Computed values

MPB, on r2SCAN+rVV10 with the gap of HSE06 run on BiAsO4 (bismuth(III) arsenate) in C2/c finished: lower wavelength bound of a waveguide's anomalous-dispersion regime = 575 nm